DFT results

Formula & Space group & System & Theory & E$_{ad}$ of CO on a metal(loid) cation [eV] & E$_{ad}$ of H$_2$O on a metal(loid) cation [eV] & CO adsorption energy minus H$_2$O adsorption energy on a metal/metalloid cation [eV] \\
\hline
VFeSi$_2$O$_6$ (010) & Pbca, #61 & on: cation & r²SCAN+U & -1.14 & -1.30 & 0.16 \\